First-principles data

compound & symmetry & functional & result \\
\hline
Hf$_{2}$GeAs$_{3}$ & P$\bar{4}$m2, no. 115 & PBEsol & conventional cell volume (Z = 1) 108.9 Å³ \\
CsCa2PdSbO6 & C2/c & r2SCAN+rVV10 & conventional cell volume (44 atoms) 670.1 Å³ \\
Cu$_{2}$SnS$_{3}$ (copper tin sulfide) & Immm, no. 71 & r2SCAN & volume of the conventional unit cell 202.6 Å³; number of formula units Z 2; volume per atom 16.88 Å³ \\
Mn3O4 & I41/amd & r2SCAN & unit cell volume (28 atoms) 311.4 Å³ \\
BP & Fmm2, no. 42 & rev-vdW-DF2 & cell volume V (8 atoms) 131.1 Å³; volume per atom 16.38 Å³ \\
CaV$_{3}$O$_{8}$ (calcium vanadium oxide) & P2$_{1}$/m, no. 11 & r2SCAN+U & conventional cell volume 298.8 Å³; number of formula units Z 2; volume per atom 12.45 Å³ \\
Fe$_{3}$NiN (iron nickel nitride) & Pm$\bar{3}$m, no. 221 & PET-OMat-S (machine-learned potential) & volume of the conventional unit cell 53.55 Å³; number of atoms in the cell 5 \\
ScPbSe2I & I-4m2 & MACE-MPA-0 (machine-learned potential) & unit-cell volume 357.3 Å³; number of formula units Z 2; volume per atom 35.73 Å³ \\
Cd$_{4}$Hg$_{2}$S$_{3}$Se$_{3}$ & P$\bar{3}$m1, no. 164 & MACE-MPA-0 (machine-learned potential) & cell volume V (Z = 1) 271.7 Å³ \\
SrY4S5 & C2/m & r2SCAN & cell volume (20 atoms) 442.2 Å³ \\
Np(BF$_{4}$)$_{3}$ & P6$_{3}$/m, no. 176 & r2SCAN+U & cell volume V 416.3 Å³; number of formula units Z 2; volume per atom 13.01 Å³ \\
Hf6Ti2N9 & Immm & r2SCAN & volume of the unit cell 397.8 Å³; number of formula units Z 2 \\